Computed values

Q: What does HSE06 give for IrMnLiH$_{6}$ (F$\bar{4}$3m)?
A: The calculated smallest direct gap is 4.19 eV and the calculated band-gap energy (incl. SOC) is 3.58 eV.

Q: What does r2SCAN give for the Al$_{3}$Mn (101) surface (I4/mmm) (top layer Al, then Mn and, on the other side, top layer Al, then Al and Mn)?
A: The average surface energy is 1.51 J/m² and the average of the principal surface stresses (mean of both faces, tension positive) is 1.8 N/m.

Task: estimate the B3LYP result for LuSiO (R$\bar{3}$m) (+1.12% shear strain between [11-20] and [1-100]).
Answer: calculated electronic band gap 1.82 eV

Q: What does r2SCAN+rVV10 give for P63/mmc Zr3Al3C5(0001) on R-3 CrCl3(0001) (remark: this method failed a lab check: work of separation)?
A: The interfacial work of separation is 1.53 J/m².

Q: What does r2SCAN+rVV10 give for Ba7In3O2 (I4/mmm)?
A: The ρ is 5.22 g/cc, the formation energy ΔE$_{cp}$ relative to the most competing phases is 68 meV per atom, the E$_{coh}$ per atom is 3.66 eV atom⁻¹ and the electronic DOS g(E$_{F}$) is 0.50 per eV per atom.

Task: estimate the Boltzmann equation in r2SCAN result for ordered Ga$_{0.5}$Al$_{0.5}$N (R3m) (temperature: 300, grain: 20).
Answer: r2SCAN BTE lattice thermal conductivity at 300 K, averaged over x, y and z 154.85 W/m-K, smallest principal value of the lattice thermal conductivity tensor at 300 K from the Boltzmann transport equation with r²SCAN 122.25 W/m-K, κ$_{L}$ anisotropy (max/min) at 300 K from the r²SCAN phonon BTE 1.40, r2SCAN BTE mode-averaged phonon linewidth normalized by frequency at 300 K 0.31 %, coherence fraction κ$_{C}$/(κ$_{P}$ + κ$_{C}$) at 300 K from r2SCAN BTE calculations 0.36 % and direction-averaged κ$_{L}$ (r2SCAN, 300 K, 20 nm grains) 20.1 W/m-K

Task: estimate the r2SCAN result for In$_{3}$Ir$_{2}$Zr$_{2}$Y (Amm2).
Answer: formation enthalpy -0.72 eV atom⁻¹

Q: What does r2SCAN give for Hg$_{2}$ZnSe$_{3}$ (Cm)?
A: The cell volume per atom is 27.1 Å³/atom.

Q: What does r2SCAN+U+rVV10 give for VSnRbBr$_{6}$ (P312)?
A: The VB1–VB2 splitting in the spin channel of the VBM is 0.13 eV.

Q: What does r2SCAN give for Ba2NiRh3Sn4 (P-4m2)?
A: The nearest-neighbour bond length d(Ni–Sn) is 2.63 Å, the nearest-neighbour bond length d(Rh–Sn) is 2.63 Å and the nearest-neighbour bond length d(Ba–Ni) is 3.47 Å.

Task: estimate the r2SCAN with HSE06 band edges result for a substitutional N impurity at the O site (N$_{\mathrm{O}}$) in Mg$_{2}$GeO$_{4}$ (Imma) (site 8i at 0.22 0.25 0.0, in the growth that favours it most) (remark: further charges may be stable).
Answer: ΔE$_{f}$(q = 0) with the Fermi energy at the VBM 3.09 eV and ΔE$_{f}$(q = -1) with the Fermi energy at the VBM 5.75 eV

Task: estimate the r2SCAN result for Zr2Pt2GaBi (I-42d).
Answer: upper limit of the phonon spectrum 232 1/cm, highest zone-centre LO frequency 232 1/cm, average phonon frequency 143 1/cm, Θ$_{D}$ from the first moment of the phonon DOS 275 K, largest gap in the vibrational density of states (VDOS) 0 1/cm and phonon zero-point energy E$_{ZP}$ 26.7 meV per atom